Computed values

* Mg$_{4}$Au$_{2}$Sn intermetallic in R$\bar{3}$m: optB88-vdW DOS near E$_{F}$ (about ±0.4 eV) 0.323 states/eV per atom
* ordered Ta$_{0.75}$Nb$_{0.25}$AsSe in Pm: HSE03 DOS near E$_{F}$ (about ±0.4 eV) 0.419 states/eV per atom
* tungsten hafnium vanadium sulfide (W$_{2}$HfVS$_{8}$) in Pmm2, 1/1 superlattice: rev-vdW-DF2 DOS near E$_{F}$ (about ±0.4 eV) 0.531 states/eV per atom
* MgCu$_{4}$In intermetallic in F$\bar{4}$3m, Ag on the Cu site, substituted fraction x = 1/16: HSEsol DOS near E$_{F}$ (about ±0.4 eV) 0.329 states/eV per atom
* Au2Ni2SnBi in Cmcm: r2SCAN DOS near E$_{F}$ (about ±0.4 eV) 0.674 states/eV per atom
* SrIrRh$_{2}$Ga$_{4}$ intermetallic in R$\bar{3}$m, neutral Ir antisite on the Ga site (13-fold site), cell size N$_{atoms}$ = 32: r²SCAN+D3(BJ)+SOC DOS near E$_{F}$ (about ±0.4 eV) 0.493 states/eV per atom
* yttrium gallium silicide (YGaSi$_{2}$) in P4/mmm: LDA DOS near E$_{F}$ (about ±0.4 eV) 0.392 states/eV per atom
* Sc$_{2}$PSe in C2/m: SCAN DOS near E$_{F}$ (about ±0.4 eV) 0.384 states/eV per atom
* TiCu$_{6}$Al$_{6}$ intermetallic in C2/m, Ge on the Al site (site 2 of 3), substituted fraction x = 1/12: PBEsol DOS near E$_{F}$ (about ±0.4 eV) 0.316 states/eV per atom
* Mn$_{4}$Pd$_{4}$Pt$_{5}$ intermetallic in I4/m: PBEsol DOS near E$_{F}$ (about ±0.4 eV) 0.908 states/eV per atom, spin polarisation of the electronic states near the Fermi level 32.57 %, largest single-site spin moment (m$_{max}$) 3.685 Bohr magnetons
* Sc5PdGa4 in P4/mmm, neutral Sc-on-Pd antisite, 40-atom cell: r2SCAN DOS near E$_{F}$ (about ±0.4 eV) 0.610 states/eV per atom
* Mg4YCu in Cmmm, Cd substituting for Mg (site 2 of 6), 1 in 32: PBEsol DOS near E$_{F}$ (about ±0.4 eV) 0.532 states/eV per atom
* CrTi2TaN4 in P2/m: r2SCAN DOS near E$_{F}$ (about ±0.4 eV) 0.472 states/eV per atom, spin polarisation of the electronic states near the Fermi level 13.82 %, largest single-site spin moment (m$_{max}$) 2.525 Bohr magnetons
* La$_{2}$IrPd intermetallic in Fm$\bar{3}$m, Ni on the Ir site, substituted fraction x = 1/8: LDA DOS near E$_{F}$ (about ±0.4 eV) 0.645 states/eV per atom
* EuCd$_{2}$ intermetallic in Imma: PBEsol+SOC DOS near E$_{F}$ (about ±0.4 eV) 1.914 states/eV per atom, largest single-site spin moment (m$_{max}$) 6.536 Bohr magnetons, maximum magnitude of the site-projected orbital moment 0.349 Bohr magnetons
* In$_{3}$Sn intermetallic in I4/mmm, Ga on the Sn site, substituted fraction x = 1/8: BEEF-vdW (remark: doubtful) DOS near E$_{F}$ (about ±0.4 eV) 0.421 states/eV per atom